Computed values

According to DFT (r2SCAN), an O vacancy (VO) in a-Nb$_{28.57}$O$_{71.43}$ (site-averaged) (remark: the same calculation in HSE06 failed its lab check; a learned potential made the glass) has a transition level above valence band (+2/+1) of 3.01 eV, a transition level above valence band (+1/0) of 2.87 eV, a transition level above valence band (0/-1) of 3.16 eV and a transition level above valence band (+2/0) of 2.93 eV.
At the DD-RSH-CAM level, Se-site N (NSe) in kesterite-type SnMgCu$_{2}$Se$_{4}$ shows a transition level above valence band (0/-1) of 1.06 eV and a transition level below conduction band (0/-1) of 0.29 eV.